{"compound": "AlCoSi", "space_group": "P21/m, monoclinic", "method": "PBEsol+DMFT", "largest long-lived d-shell local moment in the paramagnetic state [Bohr magnetons]": 0.086, "highest instantaneous on-site magnetic moment of the d electrons [Bohr magnetons]": 1.295, "quasiparticle mass enhancement": 1.168}
{"compound": "Co23Ni3", "space_group": "P-43m, cubic", "method": "DFT (r2SCAN)", "incompressibility [GPa]": 204}
{"compound": "olivine-type LuNaO4Si", "system": "T = 300 K", "method": "DFT (r2SCAN)", "lattice contribution to the thermal conductivity parallel to a [W m⁻¹ K⁻¹]": 4.9, "lattice thermal conductivity κl in the b direction [W m⁻¹ K⁻¹]": 7.4, "LTC along the c-axis [W m⁻¹ K⁻¹]": 5.7}
{"compound": "SrMg2AuSi", "space_group": "I4mm", "method": "DFT (r2SCAN)", "real permittivity ε′ at 633 nm": 6.7, "imaginary permittivity ε″ at 633 nm": 22}
{"compound": "NaC2O2", "space_group": "P21/c", "method": "DFT (r2SCAN)", "C–O nearest-neighbor distance [angstrom]": 1.25, "Na–O nearest-neighbor distance [angstrom]": 2.32}
{"compound": "Ca2Pd3Al4Si", "space_group": "P-4m2", "method": "DFT (r2SCAN)", "volume [Å3/atom]": 18.7}
{"compound": "Al4CaPt", "space_group": "Cmcm, orthorhombic", "system": "(1 1 0) surface, 8.1 Å thin film", "method": "HISS", "remark": "doubtful: it includes the strain energy of another functional's geometry", "surface energy [J/m²]": 1.37}
{"compound": "As4Cu3RhSr2", "space_group": "P-4m2, tetragonal", "method": "DFT (r2SCAN)", "volume [Å3/atom]": 18.7}
{"compound": "KRuH2Cl8", "space_group": "P-1", "method": "r2SCAN+rVV10 shifted to the HSE06 gap", "calculated excess of the optical onset over the energy gap [eV]": 0.02, "photon energy at which the direct absorption coefficient reaches 10 μm⁻¹ [eV]": 2.07, "α at 589 nm (direct transitions only) [per μm]": 15, "ideal solar conversion efficiency of a 0.5 micron thick PV cell without phonon-assisted absorption [%]": 23.3}
{"compound": "Mn2Pt", "space_group": "Cmmm, orthorhombic", "method": "DFT (r2SCAN)", "incompressibility [GPa]": 140}
{"compound": "Al3AuNi2Zr3", "space_group": "P-62m, hexagonal", "method": "DFT (r2SCAN)", "N(EF) including spin-orbit coupling [per eV per atom]": 0.49}
{"compound": "Cd4SSeTe2", "space_group": "I-42m, tetragonal", "method": "GW (G0W0@r2SCAN)", "calculated direct band gap [eV]": 1.60, "QP renormalization factor Z_VBM": 0.77, "renormalisation factor Z at the conduction-band minimum": 0.79, "calculated electronic band gap Eg with SOC included [eV]": 1.40, "calculated direct gap Eg,dir with spin-orbit coupling included [eV]": 1.40}